First-principles data

YGa<sub>5</sub>Al (P4/mmm) by r2SCAN → optical reflectivity R at 450 nm 79 %, optical reflectivity R at 550 nm 77 %, optical reflectivity R at 633 nm 76 %, optical reflectivity R at 650 nm 76 %